SnGeO3 (R-3, No. 148); HSE06 with spin-orbit coupling where it matters, averaged at 300 K, over all directions; mean hole mass in HSE06 0.57 mₑ
chalcopyrite silver selenogallate; HSE06 with spin-orbit coupling where it matters, averaged at 300 K, over all directions; mean hole mass in HSE06 0.58 mₑ
Ca3AsCl3 (Pm-3m, No. 221); HSE06 with spin-orbit coupling where it matters, averaged at 300 K, over all directions; mean hole mass in HSE06 0.55 mₑ
pyrite-type PtP2 (Pa-3); HSE06 with spin-orbit coupling where it matters, averaged at 300 K, over all directions; mean hole mass in HSE06 0.23 mₑ